Computed values

[r²SCAN+rVV10] Zr-La-O-N glass (cation ratio Zr:La = 90:10, N/(N+O) = 0.39) (remark: a learned potential made the glass): specific heat capacity in the harmonic approximation at 100 K = 0.168 kJ/(kg K), specific heat capacity in the harmonic approximation at 150 K = 0.259 kJ/(kg K), specific heat capacity in the harmonic approximation at 200 K = 0.329 kJ/(kg K), specific heat capacity in the harmonic approximation at 250 K = 0.380 kJ/(kg K), specific heat capacity in the harmonic approximation at 300 K = 0.416 kJ/(kg K), specific heat capacity in the harmonic approximation at 400 K = 0.462 kJ/(kg K)
[r²SCAN] CdBeS2 (space group I-42d): wavenumber of the highest-lying longitudinal polar phonon = 575 cm⁻¹
[r²SCAN] arsenic in copper at 550 K: GB segregation free energy = -0.622 eV, strongest segregation energy = -0.862 eV, solute-induced volume change ΔV per solute atom = 5.12 Å^3
[r²SCAN] Y2SrSi2S8 (space group Cc, monoclinic): electron effective mass m_e* along the b direction = 3.1 m_0, m_e* at 16° from [10−1] = 4.9 m_0, m_e* at 10° from [101] = 6.7 m_0
[HSE] MgIn2HfO6 (space group R3) (remark: without LO-TO splitting): highest optical phonon frequency at Γ = 674 cm⁻¹
[PET-OMat-S (machine-learned potential)] In3Y3SeS5 (space group Cm, monoclinic): largest normal-mode wavenumber at the simulation cell's Brillouin-zone center = 254.2 cm⁻¹, VRH Poisson's ratio = 0.212, longitudinal sound speed in the polycrystalline material = 2.902 km/s, isotropic aggregate V_S = 1.754 km/s, Debye temperature (elastic) = 192.0 K
[HSE06 + spin-orbit coupling] In0.625Al0.375As0.875P0.125/In0.875Al0.125As0.0625P0.9375 heterojunction, pseudomorphic on InP(001): conduction band offset E_c(In0.875Al0.125As0.0625P0.9375) − E_c(In0.625Al0.375As0.875P0.125) = 0.044 eV, valence band offset E_v(In0.625Al0.375As0.875P0.125) − E_v(In0.875Al0.125As0.0625P0.9375) = 0.211 eV, calculated bandgap of In0.625Al0.375As0.875P0.125 = 1.259 eV, calculated bandgap of In0.875Al0.125As0.0625P0.9375 = 1.514 eV
[PET-MAD-S 1.6 (machine-learned potential)] TaNaN2 (space group I-42d, tetragonal): bulk modulus = 62 GPa
[OFR2] InB4Sb5 (space group Cm, monoclinic), neutral In-on-Sb antisite (In_Sb) (next to 3 B), supercell size: 30 atoms, reference: pure elements (remark: doubtful: it includes the strain energy of another functional's geometry): E_form = 0.6 eV
[r²SCAN] CsRb2HgF6 (space group P21/c): magnitude of the Rb quadrupole coupling constant = 14.9 MHz, highest-frequency Rb NQR line = 7.89 MHz
[GGA-PBEsol] PtVTi2 (space group P4/mmm, tetragonal): C13 = 139.9 GPa, C33 = 277.3 GPa, C44 = 86.96 GPa, isotropically averaged Drude plasma energy = 5.068 eV, ħω_p,ab = 5.478 eV, free-carrier plasma energy in the c direction = 4.128 eV
[r²SCAN] Ir2Fe3Y2B4 (space group Fmmm, orthorhombic): plasma frequency = 1.38 eV, square root of the mean-square Fermi velocity = 2.55 ×10⁵ m/s, resistivity–mean free path product (ρλ) = 72.0 ×10⁻¹⁶ Ω m², minimum plasma frequency = 1.07 eV, largest intraband plasma frequency = 1.74 eV, best-axis ρλ = 52.6 ×10⁻¹⁶ Ω m²